Simulation summary

- CaRhZn2Ga (Imm2): r2SCAN (remark: metallic, and in good metals electrons carry most of the heat) bulk over shear modulus 3.45, longitudinal sound speed 4.19 km/s, transverse sound speed 1.92 km/s, mean sound speed 2.16 km/s, Debye temperature 246 K, minimum lattice thermal conductivity 0.65 W/(m K)
- TaCo6Al5 (Cmmm): r2SCAN (remark: metallic, and in good metals electrons carry most of the heat) bulk over shear modulus 1.55, longitudinal sound speed 6.65 km/s, transverse sound speed 3.91 km/s, mean sound speed 4.34 km/s, Debye temperature 564 K, minimum lattice thermal conductivity 1.5 W/(m K)